| compound | symmetry | case | functional | formation energy per atom [eV/atom] |
|---|---|---|---|---|
| HgAl2C2 | P-3m1 | - | PET-OMat-S (machine-learned potential) | 0.49 |
| orthorhombic CsHgI2Br | #55 | spin-restricted | r2SCAN+rVV10 | -0.99 |
| monoclinic Li5Ti3Ge2B5O20 | #5 | - | DFT-r2SCAN | -2.59 |
| rhombohedral NaSrFeIrO6 | #146 | - | r2SCAN+U | -1.73 |
| rhombohedral BaGa2As2 | #166 | - | DFT-PBE | -0.63 |
| monoclinic Sr2NiIrO6 | #12 | - | r2SCAN+U | -2.01 |
| monoclinic CrTaO4 | #13 | - | DFT-r2SCAN | -2.84 |
| orthorhombic Li3RhIn2 | #65 | - | DFT-r2SCAN | -0.31 |
| cubic Mg7Si3O13 | #218 | - | r2SCAN+rVV10 | -2.99 |
| monoclinic KAuTe2 | #13 | - | HSEsol | -0.49 |
| AgHgI3 | Cc | - | r2SCAN+rVV10 | -0.29 |
| cubic CaAuP | #216 | - | DFT-PBEsol | -0.62 |